HSE06 run on InRhCl6 (P312) finished: calculated direct gap Eg^dir = 3.50 eV
HSEsol run on LuCu2ScS4 (Pm) finished: calculated direct gap Eg^dir = 2.24 eV, density = 5.34 g/cm3, formation energy with respect to competing phases = 4 meV/atom
HSE06 run on monoclinic SrSbSe₂F (P2₁/c) finished: calculated direct gap Eg^dir = 1.27 eV
r2SCAN run on rhombohedral RhPS (R3) finished: calculated direct gap Eg^dir = 1.96 eV
HSE06 run on CuSe2Cl (P21/c) finished: calculated direct gap Eg^dir = 1.64 eV [experiment: optical gap = 1.6 eV (single crystal, 298 K, spectral reflectance)]
HSE06 run on SrGeTeO6 (P312) finished: calculated direct gap Eg^dir = 5.38 eV
HSEsol run on orthorhombic TlCaBr₃ (Cmcm) finished: calculated direct gap Eg^dir = 4.59 eV, calculated Eg (with SOC) = 4.19 eV, density = 5.07 g/cm3, formation energy with respect to competing phases = -11 meV/atom
HSE06 run on CsMnHfAsS2 (Cmcm) finished: calculated direct gap Eg^dir = 0.96 eV, density = 5.25 g/cm3
HSE06 run on α-Sr₂GeN₂ finished: calculated direct gap Eg^dir = 0.38 eV
HSE06 run on tetragonal NaAlTe₂ (I-42d) finished: calculated direct gap Eg^dir = 3.09 eV
HSE06 run on orthorhombic CaCN₂ (Cmc2₁) finished: calculated direct gap Eg^dir = 3.37 eV
r2SCAN run on tetragonal NiMn₂F₆ (P4₂/mnm) finished: calculated direct gap Eg^dir = 2.43 eV
r2SCAN run on Ba2CeO4 (Imma) finished: calculated direct gap Eg^dir = 2.48 eV
r2SCAN run on rhombohedral KLiPb₂Te₃ (R3m) finished: calculated direct gap Eg^dir = 1.85 eV
HSE06 run on monoclinic Rb₂MgHfS₄ (C2) finished: calculated direct gap Eg^dir = 4.14 eV
r2SCAN+rVV10 run on monoclinic AgBi₂S₃Cl (P2₁/m) finished: calculated direct gap Eg^dir = 1.50 eV